{"formula": "MgCr4S8", "sg": "R3m", "xc": "r²SCAN", "field gradient Vzz (Mg) [×10²¹ V/m²]": -0.26, "field gradient's asymmetry (Mg)": 0.00, "quadrupole coupling size (Mg) [MHz]": 1.24, "highest NQR line (Mg) [MHz]": 0.371}
{"formula": "tetragonal In5PdRh4", "sg": "P4/mmm", "xc": "r²SCAN", "field gradient Vzz (Pd) [×10²¹ V/m²]": 1.44, "field gradient's asymmetry (Pd)": 0.00, "quadrupole coupling size (Pd) [MHz]": 23.0, "highest NQR line (Pd) [MHz]": 6.90}
{"formula": "tetragonal Pt4Rh4V", "sg": "I4/mmm", "xc": "r²SCAN", "field gradient Vzz (V) [×10²¹ V/m²]": -0.04, "field gradient's asymmetry (V)": 0.00, "quadrupole coupling size (V) [MHz]": 0.051, "highest NQR line (V) [MHz]": 0.011, "field gradient Vzz (Rh) [×10²¹ V/m²]": 1.10}
{"formula": "tetragonal AgAu14Bi", "sg": "P4/mmm", "xc": "r²SCAN", "field gradient Vzz (Ag) [×10²¹ V/m²]": -1.15, "field gradient's asymmetry (Ag)": 0.00, "field gradient Vzz (Bi) [×10²¹ V/m²]": 5.01, "field gradient's asymmetry (Bi)": 0.00, "quadrupole coupling size (Bi) [MHz]": 51.1, "highest NQR line (Bi) [MHz]": 8.51}
{"formula": "Sc6Mg5Bi", "sg": "Cmmm", "xc": "r²SCAN", "field gradient Vzz (Bi) [×10²¹ V/m²]": -5.71, "field gradient's asymmetry (Bi)": 0.14, "quadrupole coupling size (Bi) [MHz]": 58.3, "highest NQR line (Bi) [MHz]": 9.70}
{"formula": "orthorhombic NaNiSe3U", "sg": "Cmcm", "xc": "r²SCAN", "field gradient Vzz (Na) [×10²¹ V/m²]": -0.20, "field gradient's asymmetry (Na)": 0.41, "quadrupole coupling size (Na) [MHz]": 0.503, "highest NQR line (Na) [MHz]": 0.258, "field gradient Vzz (Ni) [×10²¹ V/m²]": -4.75, "field gradient's asymmetry (Ni)": 0.98}
{"formula": "FeZn2Al", "sg": "I4/mmm", "xc": "r²SCAN", "field gradient Vzz (Fe) [×10²¹ V/m²]": -1.54, "field gradient's asymmetry (Fe)": 0.00, "field gradient Vzz (Zn) [×10²¹ V/m²]": -1.93, "field gradient's asymmetry (Zn)": 0.00, "quadrupole coupling size (Zn) [MHz]": 5.70, "highest NQR line (Zn) [MHz]": 1.71}
{"formula": "tetragonal AlCu4Ge3Y2", "sg": "P-4m2", "xc": "r²SCAN", "field gradient Vzz (Y) [×10²¹ V/m²]": 4.04, "field gradient's asymmetry (Y)": 0.71, "field gradient Vzz (Al) [×10²¹ V/m²]": -2.69, "field gradient's asymmetry (Al)": 0.00, "quadrupole coupling size (Al) [MHz]": 9.55, "highest NQR line (Al) [MHz]": 2.86}
{"formula": "orthorhombic AuSSc2", "sg": "Cmcm", "xc": "r²SCAN", "field gradient Vzz (S) [×10²¹ V/m²]": -2.06, "field gradient's asymmetry (S)": 0.85, "quadrupole coupling size (S) [MHz]": 3.46, "highest NQR line (S) [MHz]": 1.93}
{"formula": "hexagonal NiPb3Y5", "sg": "P63/mcm", "xc": "r²SCAN", "field gradient Vzz (Ni) [×10²¹ V/m²]": -2.26, "field gradient's asymmetry (Ni)": 0.00, "quadrupole coupling size (Ni) [MHz]": 8.85, "highest NQR line (Ni) [MHz]": 4.42, "field gradient Vzz (Pb) [×10²¹ V/m²]": 29.5, "field gradient's asymmetry (Pb)": 0.28}
{"formula": "TaPd5Zn", "sg": "P4/mmm", "xc": "r²SCAN", "field gradient Vzz (Ta) [×10²¹ V/m²]": -6.76, "field gradient's asymmetry (Ta)": 0.00, "quadrupole coupling size (Ta) [MHz]": 518, "highest NQR line (Ta) [MHz]": 111, "field gradient Vzz (Zn) [×10²¹ V/m²]": -1.46, "field gradient's asymmetry (Zn)": 0.00}
{"formula": "orthorhombic FNiSb", "sg": "Pmmn", "xc": "r²SCAN", "field gradient Vzz (Ni) [×10²¹ V/m²]": -1.95, "field gradient's asymmetry (Ni)": 0.91, "quadrupole coupling size (Ni) [MHz]": 7.64, "highest NQR line (Ni) [MHz]": 4.32, "field gradient Vzz (Sb) [×10²¹ V/m²]": -27.8, "field gradient's asymmetry (Sb)": 0.97}